Calculated properties

We ran PET-MAD-S 1.6 (machine-learned potential) on ZrMoSi2 [R-3m] and found that its unit cell volume (hexagonal axes, Z = 3) is 208.2 Å³ and its volume per atom is 17.35 Å³.
When ordered Cs2ZnSn0.5Si0.5 [Amm2] is calculated with OFR2, the unit-cell volume is 624.1 Å³, the number of atoms in the cell is 16 and the volume per atom is 39.01 Å³.
We ran HSE12s on TaAu [P4/mmm] and found that its cell volume (Z = 1) is 34.62 Å³.
When ordered Mg0.25Zn0.75S [Pm-3m] is calculated with DFT (PBEsol), the cell volume is 129.2 Å³, the number of atoms in the cell is 8 and the volume per atom is 16.15 Å³.
We ran MS-B86bl on Nb3S [Pm-3n] and found that its conventional cell volume (8 atoms) is 128.1 Å³.
When Y2NiAs2 [P63/mmc] is calculated with DFT (PBE), the unit cell volume (Z = 2) is 208.3 Å³.
When V2IrNiSi2 [R3m] is calculated with PET-OMat-S (machine-learned potential), the unit cell volume (hexagonal axes, 18 atoms) is 271.9 Å³.
When C4H6AgN3 [Pna21] is calculated with r2SCAN+rVV10, the unit cell volume (56 atoms) is 529.8 Å³.
When LiAlGe [F-43m] is calculated with SCAN, the conventional cell volume is 213.4 Å³ and the number of atoms in the cell is 12.
When D022-TiGa3 is calculated with r2SCAN meta-GGA, the unit-cell volume (Z = 2) is 123.7 Å³ and the volume per atom is 15.47 Å³.
We ran r2SCAN meta-GGA on Ta2Si2C5 [P-3m1] and found that its unit cell volume (9 atoms) is 98.46 Å³.
When In4GaAlN6 [P3m1] is calculated with DFT (PBEsol), the volume of the conventional unit cell (Z = 1) is 167.2 Å³.
We ran HSE06 hybrid DFT on PdAu6Ga [I4/mmm] and found that its cell volume V (Z = 2) is 271.0 Å³.
When IrPd3 [Pm-3m] is calculated with DFT (PBEsol), the unit cell volume (4 atoms) is 57.54 Å³.
When AlHF2 [C2/c] is calculated with r2SCAN+rVV10, the cell volume is 158.7 Å³, the number of formula units Z is 4 and the volume per atom is 9.920 Å³.
When LiTl2SbS4 [I-4] is calculated with r2SCAN+rVV10, the cell volume V is 422.9 Å³ and the number of atoms in the cell is 16.
When Sn2Zn2Se3Te [P4/mmm] is calculated with DFT (PBEsol), the volume of the conventional unit cell is 188.3 Å³, the number of formula units Z is 1 and the volume per atom is 23.53 Å³.
We ran r2SCAN meta-GGA on ordered AlSb0.25As0.75 [P-43m] and found that its conventional cell volume is 195.5 Å³, its number of atoms in the cell is 8 and its volume per atom is 24.44 Å³.
We ran DFT (PBEsol) on Ca2NiPt3 [R-3m] and found that its cell volume (hexagonal axes, Z = 3) is 312.2 Å³.
We ran SevenNet-l3i5 (machine-learned potential) on germanium disulfide (GeS2) [P6222] and found that its unit-cell volume is 275.3 Å³ and its number of formula units Z is 3.
When AgAl [Pmmn] is calculated with PET-MAD-S 1.6 (machine-learned potential), the unit cell volume (4 atoms) is 65.62 Å³.
We ran HSE06 hybrid DFT on Mg4S2SeTe [P-4m2] and found that its unit-cell volume is 207.9 Å³ and its number of atoms in the cell is 8.
We ran r2SCAN meta-GGA on Li2BeSiO4 [Pc] and found that its unit-cell volume is 140.5 Å³ and its number of atoms in the cell is 16.
We ran PET-OMAD-S (machine-learned potential) on KYS2 [R-3m] and found that its unit cell volume (hexagonal axes, 12 atoms) is 300.0 Å³.
When CoAl3O6 [R-3] is calculated with r2SCAN meta-GGA, the cell volume (hexagonal axes, 60 atoms) is 510.6 Å³.
We ran r2SCAN+rVV10 on molybdenum sulfide selenide (MoSeS) [P-3m1] and found that its cell volume (6 atoms) is 117.1 Å³.
We ran r2SCAN+U on BaMoO3 [P4/mmm] and found that its cell volume is 67.80 Å³, its number of atoms in the cell is 5 and its volume per atom is 13.56 Å³.
We ran DFT (PBEsol) on In4N3Sb [Pm] and found that its unit cell volume is 153.1 Å³ and its number of formula units Z is 1.
When Pb3BiV3O12 [Cc] is calculated with PBE+U, the cell volume V (Z = 4) is 1326 Å³.
When ZrCu2SiGe [Cmcm] is calculated with r2SCAN+SOC, the volume of the unit cell is 296.4 Å³, the number of atoms in the cell is 20 and the volume per atom is 14.82 Å³.
When In2AlP2As [P3m1] is calculated with BEEF-vdW, the conventional cell volume (12 atoms) is 307.7 Å³.
We ran r2SCAN+U on MnSbF8 [C2] and found that its unit-cell volume (Z = 2) is 264.6 Å³.